Simulation summary

RbAgUSe3 (space group Cmcm); HSE; theoretical min. direct gap 2.04 eV
CaGe$_2$MgO$_6$ (space group C2/c); r²SCAN; elastic stiffness constant C$_{46}$ 8.3 GPa
K2Sn3Cl8 (space group C2/m); r2SCAN+rVV10; electron DOS effective mass 1.0 m_e; N$_c$ at 300 K 2.6e+19 cm^-3; energy separation to the next conduction band 0.35 eV; effective hole mass 6.3 m_e; density of states effective mass of holes 11 m_e; N$_v$ at 300 K 8.8e+20 cm^-3
LaPdCd2 (space group Cmcm); r²SCAN; worst-axis resistivity scaling figure of merit ρ$_0$ × λ 41.3 ×10⁻¹⁶ Ω m²
La$_5$Pb$_3$S (space group P6$_3$/mcm); r²SCAN; Pb atomic magnetic moment μ(Pb) -0.04 μ_B
half-Heusler HfIrSb (space group F$\bar{4}$3m); r²SCAN; NLO coefficient d$_{powder}$ 122 pm/V; largest nonlinear optical coefficient d with fundamental and second harmonic polarised in the same direction 167 pm/V; optical refractive index 3.781; Miller's delta 0.052 pm/V
BaH2SiP4O14 (space group P-1); r2SCAN shifted to the HSE06 gap; energy at which direct absorption first reaches 1 per micrometre 8.61 eV; theoretical E$_{onset}$ − E$_g$ 0.74 eV; energy at which direct absorption first reaches 10 per micrometre 9.14 eV; linear absorption coefficient (direct transitions, 589 nm) 0.00 per μm; maximum theoretical PV efficiency for a 0.5-micrometer-thick absorber (direct absorption only) 0.0 %
Cl$_2$F$_2$Ta (space group Immm); r2SCAN+rVV10; ΔH$_f$ -2.50 eV/atom